Calculated properties

Q: What does DFT-r2SCAN give for In16Ni3Ca4 [P4/mmm, #123]?
A: The ε′(633 nm) is -18 and the ε2 at 633 nm is 27.

Task: estimate the DFT-r2SCAN result for Pt6La2As [C2/m, #12].
Answer: ε′(633 nm) -0.88 and ε2 at 633 nm 20

Q: What does DFT-r2SCAN give for AlNiCoV [F-43m, #216]?
A: The ε′(633 nm) is 22 and the ε2 at 633 nm is 25.

Task: estimate the DFT-r2SCAN result for Ga2IrRuSr [I-4m2, #119].
Answer: ε′(633 nm) -1.7 and ε2 at 633 nm 12